{"formula": "chalcopyrite copper aluminium disulphide", "sg": "I-42d, #122", "xc": "r²SCAN", "VBM shift per unit temperature at 300 K excluding lattice expansion [meV/K]": 0.05, "zero-point renormalization of the valence band maximum at fixed lattice parameters [meV]": 43, "valence band edge shift at 300 K (fixed lattice) [meV]": 46}
{"formula": "triclinic HfZr₃O₈", "sg": "P1, #1", "xc": "r²SCAN", "temperature coefficient of the conduction band edge at 300 K (fixed lattice) [meV/K]": -0.27, "ZPR_c at fixed lattice constants [meV]": -249, "conduction band edge shift at 300 K (fixed lattice) [meV]": -290}
{"formula": "tetragonal Ca₂ZnN₂", "sg": "I4/mmm, #139", "xc": "r²SCAN", "VBM shift per unit temperature at 300 K excluding lattice expansion [meV/K]": 0.09, "zero-point renormalization of the valence band maximum at fixed lattice parameters [meV]": 89, "valence band edge shift at 300 K (fixed lattice) [meV]": 99}
{"formula": "tetragonal CuBe₂GaTe₄", "sg": "I-42m, #121", "xc": "r²SCAN", "temperature coefficient of the conduction band edge at 300 K (fixed lattice) [meV/K]": -0.18, "ZPR_c at fixed lattice constants [meV]": -31, "conduction band edge shift at 300 K (fixed lattice) [meV]": -70}
{"formula": "Li2HfF6", "sg": "P-31m", "xc": "r²SCAN", "VBM shift per unit temperature at 300 K excluding lattice expansion [meV/K]": 1.30, "zero-point renormalization of the valence band maximum at fixed lattice parameters [meV]": 688, "valence band edge shift at 300 K (fixed lattice) [meV]": 895}
{"formula": "cubic magnesium telluride", "sg": "F-43m, #216", "xc": "r²SCAN", "temperature coefficient of the conduction band edge at 300 K (fixed lattice) [meV/K]": -0.42, "ZPR_c at fixed lattice constants [meV]": -45, "conduction band edge shift at 300 K (fixed lattice) [meV]": -144}